Calculated properties

MgZr2O5 in Cmcm; a learned potential, quasi-harmonic to first order, at constant pressure, without any electrons' part, on a structure that the potential relaxed and DFT didn't; heat capacity at constant pressure at 300 K by a learned potential 152.0 J/(mol K)
monoclinic MgRh2Zn8 in C2/m, monoclinic; r2SCAN; convex hull distance ΔE_hull 85 meV per atom; cohesive energy Ec 2.47 eV per atom; density of states at the Fermi energy 0.28 per eV per atom; unenhanced Sommerfeld coefficient γ 7.2 mJ/(mol K²); ρ 7.76 g cm⁻³
monoclinic NiRhCo8Pt in Cm, monoclinic; PBEsol+DMFT; electronic heat capacity coefficient 188.1 mJ/(mol K²)
monoclinic SrMg3Ga in P2_1/m, monoclinic; r2SCAN; convex hull distance ΔE_hull 26 meV per atom; cohesive energy Ec 2.16 eV per atom; density of states at the Fermi energy 0.47 per eV per atom; unenhanced Sommerfeld coefficient γ 5.55 mJ/(mol K²); ρ 2.90 g cm⁻³
monoclinic Ta7Mo in C2/m, monoclinic; r2SCAN; convex hull distance ΔE_hull 16 meV per atom; cohesive energy Ec 7.72 eV per atom; density of states at the Fermi energy 1.01 per eV per atom; unenhanced Sommerfeld coefficient γ 19.12 mJ/(mol K²); ρ 15.97 g cm⁻³; formation energy per atom including spin-orbit coupling -0.054 eV per atom
monoclinic ordered Ba0.875Ca0.125O2 in Cm, monoclinic; r2SCAN, harmonic; upper-to-lower edge frequency ratio of the lowest phonon band gap (r2SCAN, 1 if no gap) 2.29; E_ZPE (r2SCAN) 48.6 meV per atom; vibrational entropy S_vib at 298 K (r2SCAN) 85.5 J/(mol K)
orthorhombic Ta2CuRuNi2Ga2 in C222, orthorhombic; PBEsol+DMFT; electronic heat capacity coefficient 9.496 mJ/(mol K²)
YRuIrGa2 in I-4m2; r2SCAN; convex hull distance ΔE_hull 59 meV per atom; cohesive energy Ec 5.29 eV per atom; density of states at the Fermi energy 0.24 per eV per atom; unenhanced Sommerfeld coefficient γ 2.85 mJ/(mol K²); ρ 9.72 g cm⁻³; formation energy per atom including spin-orbit coupling -0.638 eV per atom
monoclinic GaBi in P2_1/m, monoclinic; r2SCAN+rVV10; convex hull distance ΔE_hull 126 meV per atom; cohesive energy Ec 2.66 eV per atom; density of states at the Fermi energy 0.42 per eV per atom; unenhanced Sommerfeld coefficient γ 1.96 mJ/(mol K²); ρ 8.89 g cm⁻³; formation energy per atom including spin-orbit coupling 0.124 eV per atom
orthorhombic Zr2Ni2Cu in Immm, orthorhombic; r2SCAN; convex hull distance ΔE_hull 40 meV per atom; cohesive energy Ec 5.27 eV per atom; density of states at the Fermi energy 0.75 per eV per atom; unenhanced Sommerfeld coefficient γ 8.80 mJ/(mol K²); ρ 7.82 g cm⁻³
Hf3ZrSi2 in Fmm2; r2SCAN; convex hull distance ΔE_hull 3 meV per atom; cohesive energy Ec 6.48 eV per atom; density of states at the Fermi energy 0.40 per eV per atom; unenhanced Sommerfeld coefficient γ 5.70 mJ/(mol K²); ρ 10.08 g cm⁻³; formation energy per atom including spin-orbit coupling -0.797 eV per atom
orthorhombic Sc3Ni2Zn9 in Immm, orthorhombic; r2SCAN; convex hull distance ΔE_hull 34 meV per atom; cohesive energy Ec 2.81 eV per atom; density of states at the Fermi energy 0.64 per eV per atom; unenhanced Sommerfeld coefficient γ 21.3 mJ/(mol K²); ρ 6.53 g cm⁻³
monoclinic Rb2TlUTe4 in P2/m, monoclinic; r2SCAN+rVV10; convex hull distance ΔE_hull 42 meV per atom; cohesive energy Ec 3.45 eV per atom; density of states at the Fermi energy 0.46 per eV per atom; unenhanced Sommerfeld coefficient γ 8.64 mJ/(mol K²); ρ 6.00 g cm⁻³; formation energy per atom including spin-orbit coupling -0.939 eV per atom
tetragonal Ca3ScAu4 in P4/mmm, tetragonal; r2SCAN; convex hull distance ΔE_hull 34 meV per atom; cohesive energy Ec 3.82 eV per atom; density of states at the Fermi energy 0.68 per eV per atom; unenhanced Sommerfeld coefficient γ 12.72 mJ/(mol K²); ρ 8.86 g cm⁻³; formation energy per atom including spin-orbit coupling -0.839 eV per atom
LaCePd6 in P4/mmm; r2SCAN; convex hull distance ΔE_hull 0.0 meV per atom; cohesive energy Ec 4.90 eV per atom; density of states at the Fermi energy 0.52 per eV per atom; unenhanced Sommerfeld coefficient γ 9.68 mJ/(mol K²); ρ 10.51 g cm⁻³
rhombohedral Ca2Ni6SnC in R-3m, rhombohedral, ε_biax = -1.2% in the (0001) plane; PBEsol+DMFT; electronic heat capacity coefficient 15.14 mJ/(mol K²)
orthorhombic CaScAg4 in Cmmm, orthorhombic; r2SCAN; convex hull distance ΔE_hull 69 meV per atom; cohesive energy Ec 3.15 eV per atom; density of states at the Fermi energy 0.54 per eV per atom; unenhanced Sommerfeld coefficient γ 7.56 mJ/(mol K²); ρ 7.14 g cm⁻³
orthorhombic BaCuIn2 in Cmcm, orthorhombic; r2SCAN; convex hull distance ΔE_hull 91 meV per atom; cohesive energy Ec 3.08 eV per atom; density of states at the Fermi energy 0.42 per eV per atom; unenhanced Sommerfeld coefficient γ 3.92 mJ/(mol K²); ρ 6.56 g cm⁻³
tetragonal CuS in P4_2/mmc, tetragonal; PBEsol+DMFT; electronic heat capacity coefficient 1.576 mJ/(mol K²)
orthorhombic Sr6PdZn5 in Cmmm, orthorhombic; r2SCAN; convex hull distance ΔE_hull 78 meV per atom; cohesive energy Ec 2.06 eV per atom; density of states at the Fermi energy 0.73 per eV per atom; unenhanced Sommerfeld coefficient γ 20.8 mJ/(mol K²); ρ 4.65 g cm⁻³
rhombohedral Nb2Co3Cu in R-3m, rhombohedral; PBEsol+DMFT; electronic heat capacity coefficient 22.656 mJ/(mol K²)
tetragonal Ba2Ru2Ga5 in P4/mmm, tetragonal; r2SCAN; convex hull distance ΔE_hull 52 meV per atom; cohesive energy Ec 3.87 eV per atom; density of states at the Fermi energy 0.25 per eV per atom; unenhanced Sommerfeld coefficient γ 5.31 mJ/(mol K²); ρ 5.83 g cm⁻³
orthorhombic Y7Te2 in Pnma, orthorhombic; r2SCAN+rVV10; convex hull distance ΔE_hull 51 meV per atom; cohesive energy Ec 4.60 eV per atom; density of states at the Fermi energy 0.56 per eV per atom; unenhanced Sommerfeld coefficient γ 11.88 mJ/(mol K²); ρ 5.22 g cm⁻³; formation energy per atom including spin-orbit coupling -0.663 eV per atom
tetragonal LaPdGeN in P4/nmm, tetragonal; PBEsol+DMFT; electronic heat capacity coefficient 3.940 mJ/(mol K²)
triclinic Ca2Cd15Al2Si6O32 in P-1, triclinic; r2SCAN, harmonic; upper-to-lower edge frequency ratio of the lowest phonon band gap (r2SCAN, 1 if no gap) 1.03; E_ZPE (r2SCAN) 68.6 meV per atom; vibrational entropy S_vib at 298 K (r2SCAN) 1237 J/(mol K)
tetragonal CaCu6Sb2 in P4/mmm, tetragonal; r2SCAN; convex hull distance ΔE_hull 96 meV per atom; cohesive energy Ec 3.56 eV per atom; density of states at the Fermi energy 0.31 per eV per atom; unenhanced Sommerfeld coefficient γ 6.48 mJ/(mol K²); ρ 7.04 g cm⁻³; formation energy per atom including spin-orbit coupling -0.167 eV per atom
monoclinic Y4AuTeS2 in P2/m, monoclinic; r2SCAN; convex hull distance ΔE_hull 69 meV per atom; cohesive energy Ec 5.22 eV per atom; density of states at the Fermi energy 0.48 per eV per atom; unenhanced Sommerfeld coefficient γ 9.04 mJ/(mol K²); ρ 6.36 g cm⁻³; formation energy per atom including spin-orbit coupling -1.720 eV per atom
rhombohedral ScMg2Cu9 in R-3m, rhombohedral; r2SCAN; convex hull distance ΔE_hull 11 meV per atom; cohesive energy Ec 3.68 eV per atom; density of states at the Fermi energy 0.45 per eV per atom; unenhanced Sommerfeld coefficient γ 12.7 mJ/(mol K²); ρ 6.67 g cm⁻³
orthorhombic SrIn6Sn5 in Immm, orthorhombic; r2SCAN; convex hull distance ΔE_hull 117 meV per atom; cohesive energy Ec 2.76 eV per atom; density of states at the Fermi energy 0.51 per eV per atom; unenhanced Sommerfeld coefficient γ 14.4 mJ/(mol K²); ρ 6.84 g cm⁻³; formation energy per atom including spin-orbit coupling -0.056 eV per atom
tetragonal Sc2WRh5B2 in P4/mbm, tetragonal; r2SCAN; convex hull distance ΔE_hull 84 meV per atom; cohesive energy Ec 6.24 eV per atom; density of states at the Fermi energy 0.58 per eV per atom; unenhanced Sommerfeld coefficient γ 13.7 mJ/(mol K²); ρ 9.93 g cm⁻³; formation energy per atom including spin-orbit coupling -0.672 eV per atom
orthorhombic Nb5B6 in Cmmm, orthorhombic; r2SCAN; convex hull distance ΔE_hull 0.0 meV per atom; cohesive energy Ec 7.14 eV per atom; density of states at the Fermi energy 0.27 per eV per atom; unenhanced Sommerfeld coefficient γ 6.9 mJ/(mol K²); ρ 7.40 g cm⁻³
cubic Pd2RhSb in F-43m, cubic; r2SCAN; convex hull distance ΔE_hull 78 meV per atom; cohesive energy Ec 4.36 eV per atom; density of states at the Fermi energy 0.57 per eV per atom; unenhanced Sommerfeld coefficient γ 5.44 mJ/(mol K²); ρ 11.46 g cm⁻³; formation energy per atom including spin-orbit coupling -0.302 eV per atom